| Compound | Space group | Case | Theory | Remark | Result |
|---|---|---|---|---|---|
| RbSrHgBi | F-43m | - | r2SCAN+rVV10 | - | Bi 6p orbital occupancy per atom 4.7; DOS-weighted average of E − E$_{VBM}$ over occupied Bi 6p states -0.79 eV |
| SrZrSi$_2$O$_7$ | Cmcm, no. 63 | - | vdW-DF-cx | - | harmonic mean of the directional hole effective masses 3.528 m0 |
| IrCu | I41/amd | - | PBEsol | - | minimum optical phonon frequency ω$_{min}$ at the Γ point (imaginary modes negative) 132.4 cm⁻¹; e-ph resistivity at 300 K (I ∥ ab) 16.43 μΩ-cm; phonon-limited electrical resistivity ρ$_c$ at 300 K 22.05 μΩ-cm; λ 0.346; average distance an electron travels between collisions at 300 K 5.304 nm |
| InSbSe | Cm | - | r2SCAN and r2SCAN+rVV10 | signs depend on the cell's orientation | electronic term of the EO tensor element r$_{33}$ -4.46 pm/V; electronic term of the EO tensor element r$_{51}$ -1.56 pm/V; electronic term of the EO tensor element r$_{42}$ -0.38 pm/V; electronic term of the EO tensor element r$_{21}$ 0.01 pm/V; electronic term of the EO tensor element r$_{13}$ -1.31 pm/V; electronic term of the EO tensor element r$_{23}$ -0.31 pm/V |
| Cu$_2$FeSiSe$_4$ | Fmm2, no. 42 | - | PBEsol | not the ground state | magnetic moment per atom 0.49 Bohr magnetons per atom |
| Pr$_2$Ta$_2$O$_7$Cl$_2$ | C2/m, no. 12 | - | HSE06 | 4f levels left out | calculated smallest valence-to-conduction band separation at the same k-point 4.66 eV; calculated band gap including spin-orbit coupling 4.59 eV; calculated lowest direct energy gap with spin–orbit effects 4.59 eV |
| K2ZnSi | Cmcm | - | r²SCAN | - | K/μ 1.93; longitudinal sound velocity 3.72 km s⁻¹; transverse wave speed c$_T$ 2.06 km s⁻¹; Debye-averaged speed of sound 2.30 km s⁻¹; Debye characteristic temperature 219 K; minimum phonon thermal conductivity 0.45 W m⁻¹ K⁻¹ |
| Ba$_2$CuFe$_2$F$_{14}$ | C2/c, no. 15 | - | r2SCAN+U | - | formation energy -2.81 eV/atom |
| ordered YSc$_{1.5}$Al$_{0.5}$N$_3$ | Pm, no. 6 | point defect Vac$_{\mathrm{Y}}^{0}$ (site 1 of 2), 24-site supercell, all Δμ = 0 relative to the elemental phases | HSE06 | doubtful: it includes the strain energy of another functional's geometry | defect formation energy 10.21 eV |
| melt-quenched amorphous Ta$_{0.16}$Zr$_{0.15}$La$_{0.05}$Te$_{0.64}$O$_{2.055}$ | - | - | r2SCAN+rVV10 | a learned potential made the glass | specific heat capacity in the harmonic approximation at 500 K 0.417 J/g·K; specific heat capacity in the harmonic approximation at 600 K 0.430 J/g·K |
| NaLiNbCl$_6$ | P$\bar{3}$1c, no. 163 | - | HSE06 | - | calculated smallest valence-to-conduction band separation at the same k-point 1.49 eV |
| SrCuScSe$_3$ | P2$_1$/m, no. 11 | - | HSE06 | - | electronic dielectric constant 6.65; refractive index (RI) 2.58; birefringence δ 0.274; normal-incidence reflectivity from ε$_∞$ 0.195; electronic polarizability 22.0 Å³ per formula unit |
| AgCd$_2$GaS$_4$ | I$\bar{4}$2m, no. 121 | point defect Vac$_{\mathrm{Cd}}$, in the growth regime where the defect forms most readily | r2SCAN with HSE06 band edges | further charges may be stable | defect formation energy with E$_F$ halfway between the VBM and CBM 1.67 eV |
| FeNi$_2$Pt$_9$ | P4/mmm, no. 123 | - | r²SCAN | - | average QTAIM charge of Fe 1.06 e; average QTAIM charge of Ni 0.54 e; average QTAIM charge of Pt -0.24 e |
| Ni$_3$Pt$_5$Si$_4$ | C2, no. 5 | - | PBEsol | - | aggregate shear-wave velocity V$_S$ 2.276 km s⁻¹; θ$_D$ from the mean sound velocity 315.7 K |
| Fe2NiGa | P4/mmm | - | GAM | - | density of electronic states g(E) within roughly 0.4 eV on either side of the Fermi level 0.721 states/eV per atom; spin polarisation near the Fermi level -57.81 %; maximum atom-resolved spin moment 2.612 Bohr magnetons |